Computed values

Q: What does DFT (r2SCAN) give for HfN₆Nb₃ in P2₁/m, monoclinic?
A: The cell volume is 204.8 Å³ and the number of atoms in the cell is 20.

Q: What does DFT (r2SCAN) give for AlCu₄Mg₃ in P4/mmm, tetragonal?
A: The cell volume is 116.3 Å³ and the number of atoms in the cell is 8.

Task: estimate the MACE-MPA-0 (machine-learned potential) result for O₆Pb₂SSe in Pm, monoclinic.
Answer: cell volume 162.9 Å³ and number of atoms in the cell 10

Q: What does PET-OMAD-S (machine-learned potential) give for tetragonal WSi2 in I4/mmm?
A: The cell volume is 80.26 Å³ and the number of atoms in the cell is 6.

Q: What does r2SCAN+rVV10 give for ClF₅Na₄ in R3̄m, rhombohedral?
A: The cell volume (hexagonal axes) is 400.8 Å³ and the number of atoms in the cell is 30.

Q: What does DFT (r2SCAN) give for Hg₂S₂SeTe₂Zn₃ in Cm, monoclinic?
A: The cell volume is 521.5 Å³, the number of atoms in the cell is 20 and the volume per atom is 26.07 Å³.

Q: What does HSE06+D3 give for C6H14Cl4CoSb2 in P21/c?
A: The cell volume is 1435 Å³ and the number of formula units Z is 4.

Task: estimate the r2SCAN+rVV10 result for Br₆CaKTm in P3̄1c, trigonal.
Answer: cell volume (18 atoms) 626.8 Å³

Q: What does EAM (force field) give for Mo₄Ta₄W₃ in C2/m, monoclinic?
A: The cell volume (Z = 2) is 362.8 Å³.

Q: What does GAM give for AsBiIn₂ in I4̄2d, tetragonal?
A: The cell volume is 591.1 Å³ and the number of formula units Z is 4.

Q: What does DFT (PBEsol) give for AsSr in Immm, orthorhombic?
A: The cell volume (Z = 4) is 253.4 Å³ and the volume per atom is 31.68 Å³.

Q: What does DFT-LDA give for InAlN2 in P3m1?
A: The cell volume is 50.19 Å³, the number of atoms in the cell is 4 and the volume per atom is 12.55 Å³.

Q: What does PBE0 give for C15 Fe₂Lu in Fd3̄m, cubic?
A: The cell volume is 413.0 Å³ and the number of formula units Z is 8.

Q: What does DFT (r2SCAN) give for Ag₃AuS₂ in R3̄m, rhombohedral?
A: The cell volume (hexagonal axes) is 458.4 Å³ and the number of formula units Z is 3.

Task: estimate the r2SCAN+D3(BJ) result for CoMn₂O₆ in C2/m, monoclinic (remark: not the ground state).
Answer: cell volume (Z = 2) 186.6 Å³

Task: estimate the DFT (r2SCAN) result for EuCu4P3 in P4/mmm.
Answer: cell volume 119.4 Å³ and number of formula units Z 1

Q: What does vdW-DF2 give for Bi2Te5 in C2/m?
A: The cell volume (Z = 2) is 591.3 Å³.

Task: estimate the DFT (PBE) result for Li5AlGe2 in Pmmn.
Answer: cell volume 269.0 Å³, number of formula units Z 2 and volume per atom 16.81 Å³

Task: estimate the DFT (PBE) result for ScIn3O6 in P-3m1.
Answer: cell volume (10 atoms) 136.5 Å³

Q: What does DFT (r2SCAN) give for CsPd₄Sr in F4̄3m, cubic?
A: The cell volume (24 atoms) is 507.4 Å³.

Q: What does DFT (r2SCAN) give for C₈MoSi₄Ti₃ in R3m, rhombohedral?
A: The cell volume (hexagonal axes, 48 atoms) is 560.6 Å³.

Task: estimate the DFT (r2SCAN) result for Ta2MnPt9 in P4/mmm.
Answer: cell volume (12 atoms) 185.9 Å³ and volume per atom 15.49 Å³

Task: estimate the r2SCAN+U result for F₆TiZr in R3̄m, rhombohedral.
Answer: cell volume (hexagonal axes) 423.1 Å³ and number of atoms in the cell 24

Q: What does DFT (PBE) give for AsFeNa in P4/nmm, tetragonal?
A: The cell volume (6 atoms) is 109.6 Å³ and the volume per atom is 18.26 Å³.